Calculated properties

We ran PBEsol+D3 on HgCuAuSiS$_{4}$ in I$\bar{4}$ and found that its volume of the conventional unit cell is 312.9 Å³ and its number of atoms in the cell is 16.
We ran r2SCAN meta-GGA on Ta$_{3}$LuO$_{9}$ in P2$_{1}$/m and found that its volume of the conventional unit cell (Z = 2) is 317.6 Å³.
When Nb2Co3Al in P63/mmc is calculated with MACE-MPA-0 (machine-learned potential), the volume of the conventional unit cell (Z = 2) is 158.4 Å³.
We ran r2SCAN meta-GGA on Nb$_{2}$Hf$_{3}$Sc in P$\bar{6}$2m and found that its volume of the conventional unit cell is 126.8 Å³, its number of atoms in the cell is 6 and its volume per atom is 21.13 Å³.
We ran r2SCAN meta-GGA on AuBaGe in P$\bar{6}$m2 and found that its volume of the conventional unit cell is 84.64 Å³ and its number of atoms in the cell is 3.
When Nb2CN in P-3m1 is calculated with GGA-PBEsol, the volume of the conventional unit cell is 42.68 Å³ and the number of atoms in the cell is 4.
When RuCs$_{2}$ONI$_{5}$ in Pnma is calculated with r2SCAN+rVV10, the volume of the conventional unit cell is 1444 Å³ and the number of formula units Z is 4.
We ran HSE06 hybrid DFT on LiSi$_{2}$N$_{3}$ in Pbcn and found that its volume of the conventional unit cell (Z = 4) is 233.3 Å³.
We ran GGA-PBEsol on Ca2BiAs in P4/mmm and found that its volume of the conventional unit cell (4 atoms) is 104.7 Å³.
We ran r2SCAN meta-GGA on Ni$_{5}$Co$_{2}$W$_{5}$ in C2/m and found that its volume of the conventional unit cell (Z = 2) is 302.6 Å³.
We ran r2SCAN meta-GGA on Pd2CuSn in P4/mmm and found that its volume of the conventional unit cell is 61.41 Å³ and its number of formula units Z is 1.
We ran MACE-MPA-0+D3(BJ) (machine-learned potential) on Hg5S4Te in R3m and found that its volume of the conventional unit cell (hexagonal axes) is 834.9 Å³ and its number of formula units Z is 3.
When Au$_{4}$NaKRb$_{2}$Se$_{2}$S$_{2}$ in Imm2 is calculated with GGA-PBEsol, the volume of the conventional unit cell is 691.6 Å³ and the number of formula units Z is 2.
When SiTeO5 in C2 is calculated with r2SCAN+rVV10, the volume of the conventional unit cell (Z = 20) is 1774 Å³ and the volume per atom is 12.67 Å³.
When Na$_{2}$S in P6$_{3}$/mmc is calculated with SevenNet-l3i5 (machine-learned potential), the volume of the conventional unit cell is 124.8 Å³, the number of atoms in the cell is 6 and the volume per atom is 20.80 Å³.
When BiSnY$_{4}$S$_{2}$ in P2/m is calculated with HSE06 hybrid DFT, the volume of the conventional unit cell (8 atoms) is 205.9 Å³ and the volume per atom is 25.74 Å³.